Calculations on monoclinic Pb2S3 (C2/m) with rVV10 yield a wavenumber of the lowest-lying optical phonon at the Brillouin zone centre (negative if imaginary) of 28.37 1/cm.

With optPBE-vdW, we obtain for rock salt gallium monotelluride (+1.5% biaxial strain in the (001) plane) a wavenumber of the lowest-lying optical phonon at the Brillouin zone centre (negative if imaginary) of 37.79 1/cm.

Calculations on 2H-tungsten(IV) selenide (+3% shear strain between [11-20] and [0001]) with HSE06+D3 yield a wavenumber of the lowest-lying optical phonon at the Brillouin zone centre (negative if imaginary) of 18.07 1/cm.

Calculations on tetragonal Au2Pt9Mn (P4/mmm) with PET-OMat-S (machine-learned potential) yield a wavenumber of the lowest-lying optical phonon at the Brillouin zone centre (negative if imaginary) of 42.27 1/cm.

Calculations on cubic Cu3PTe4 (P-43m) with DFT (PBEsol) (remark: metallic, and in good metals electrons carry most of the heat; the lattice part leaves out scattering by electrons, so may be too high) yield a wavenumber of the lowest-lying optical phonon at the Brillouin zone centre (negative if imaginary) of 49.74 1/cm, a direction-averaged lattice contribution to the thermal conductivity at 300 K of 6.516 W/m·K and an isotopically pure lattice thermal conductivity κ_pure at 300 K, averaged over x, y and z of 6.628 W/m·K.

Calculations on rhombohedral Ba2GeI6 (R-3m) with rVV10 yield a wavenumber of the lowest-lying optical phonon at the Brillouin zone centre (negative if imaginary) of -47.34 1/cm.

Calculations on SrGaH5 (F-43m) (on the lattice of BaGaH5) with r2SCAN meta-GGA (remark: doubtful: two programs disagree under PBEsol) yield a wavenumber of the lowest-lying optical phonon at the Brillouin zone centre (negative if imaginary) of -47.35 1/cm.

Calculations on Sc2ZnO4 (R3m) with rigid-ion Morse (force field) yield a wavenumber of the lowest-lying optical phonon at the Brillouin zone centre (negative if imaginary) of 117.6 1/cm.

Calculations on half-Heusler CuMgSb (F-43m) (+3% biaxial strain in the (001) plane) with r2SCAN meta-GGA yield a wavenumber of the lowest-lying optical phonon at the Brillouin zone centre (negative if imaginary) of 146.3 1/cm.

With DFT (PBEsol), we obtain for tetragonal Ga5N2As3 (I-4m2) a wavenumber of the lowest-lying optical phonon at the Brillouin zone centre (negative if imaginary) of 56.63 1/cm.

Calculations on hexagonal CaSiTeO6 (P-6c2) with MACE-MPA-0 (machine-learned potential) yield a wavenumber of the lowest-lying optical phonon at the Brillouin zone centre (negative if imaginary) of 54.90 1/cm.

With r2SCAN meta-GGA, we obtain for CrVO4-type indium orthovanadate (-1.5% biaxial strain in the (100) plane) a wavenumber of the lowest-lying optical phonon at the Brillouin zone centre (negative if imaginary) of 106.1 1/cm, an average ε∞ of 3.900 and an isotropically averaged refractive index n(λ → ∞) of 1.975.

Calculations on rhombohedral GaScO3 (R-3) (on the lattice of ScAlO3) with DFT (PBEsol) yield a wavenumber of the lowest-lying optical phonon at the Brillouin zone centre (negative if imaginary) of 189.1 1/cm, an average ε∞ of 4.569, an isotropically averaged refractive index n(λ → ∞) of 2.138 and an optical anisotropy Δn (ne − no) of -0.176.

Calculations on rhombohedral tungsten(IV) sulfide (-0.8% uniaxial strain along [1-100]) with rVV10 yield a wavenumber of the lowest-lying optical phonon at the Brillouin zone centre (negative if imaginary) of 280.5 1/cm.

With HSE06 hybrid DFT, we obtain for tetragonal CoNb4 (I4/m) a wavenumber of the lowest-lying optical phonon at the Brillouin zone centre (negative if imaginary) of 127.6 1/cm.

Calculations on tetragonal AlRh2W (P4/mmm) with HSE06 hybrid DFT yield a wavenumber of the lowest-lying optical phonon at the Brillouin zone centre (negative if imaginary) of 139.9 1/cm.

Calculations on orthorhombic AlNiMo3Nb3 (Pmm2) with PET-OMat-S (machine-learned potential) yield a wavenumber of the lowest-lying optical phonon at the Brillouin zone centre (negative if imaginary) of 96.40 1/cm.

With HSEsol, we obtain for orthorhombic Al4NAs3 (Amm2) a wavenumber of the lowest-lying optical phonon at the Brillouin zone centre (negative if imaginary) of 67.94 1/cm.

Calculations on hexagonal Al2CuAgO4 (P-6m2) with DFT (PBEsol) yield a wavenumber of the lowest-lying optical phonon at the Brillouin zone centre (negative if imaginary) of 64.36 1/cm, an average ε∞ of 5.837, an isotropically averaged refractive index n(λ → ∞) of 2.416 and an optical anisotropy Δn (ne − no) of -0.247.

Calculations on InGa2SbAs4 (Pmm2) (on the lattice of InGa2AlAs4) with MACE-MPA-0 (machine-learned potential) yield a wavenumber of the lowest-lying optical phonon at the Brillouin zone centre (negative if imaginary) of -38.30 1/cm.

Calculations on rhombohedral CrPbF6 (R-3) (on the lattice of CaCrF6) with r2SCAN meta-GGA (remark: doubtful: the cell isn't fully relaxed) yield a wavenumber of the lowest-lying optical phonon at the Brillouin zone centre (negative if imaginary) of 73.57 1/cm.

With DFT (PBEsol), we obtain for trigonal Ga3InP4 (P3m1) (-1.2% biaxial strain in the (10-10) plane) a wavenumber of the lowest-lying optical phonon at the Brillouin zone centre (negative if imaginary) of 48.23 1/cm.

Calculations on rhombohedral InScS2 (R-3m) with DFT-LDA yield a wavenumber of the lowest-lying optical phonon at the Brillouin zone centre (negative if imaginary) of 55.59 1/cm.

With PET-OMAD-S (machine-learned potential), we obtain for KCuH2 (C2/m) a wavenumber of the lowest-lying optical phonon at the Brillouin zone centre (negative if imaginary) of 45.82 1/cm.

Calculations on rhombohedral Cu2MgSe2 (R-3m) with DFT (PBEsol) yield a wavenumber of the lowest-lying optical phonon at the Brillouin zone centre (negative if imaginary) of 67.19 1/cm.

With HSE06 hybrid DFT, we obtain for cubic Ag3Pt (Pm-3m) (+3% uniaxial strain along [111], other dimensions held) (remark: doubtful: differences from other cells or methods may come from unequal k-meshes, smearings or other settings) a wavenumber of the lowest-lying optical phonon at the Brillouin zone centre (negative if imaginary) of 99.41 1/cm.

With r2SCAN meta-GGA, we obtain for monoclinic Sr2N2Cl (C2/c) a wavenumber of the lowest-lying optical phonon at the Brillouin zone centre (negative if imaginary) of 77.04 1/cm.